formula  space group  theory  result
Mo₅As₄  #87  r2SCAN  rms displacement along one axis at 298 K (Mo) 0.059 Å; rms displacement along one axis at 298 K (As) 0.064 Å
Y3AlO6  Cmc21  r2SCAN  rms displacement along one axis at 298 K (Y) 0.064 Å; rms displacement along one axis at 298 K (Al) 0.064 Å; rms displacement along one axis at 298 K (O) 0.076 Å
Pt2Mo-type VNi2  Immm  r2SCAN  rms displacement along one axis at 298 K (V) 0.068 Å; rms displacement along one axis at 298 K (Ni) 0.067 Å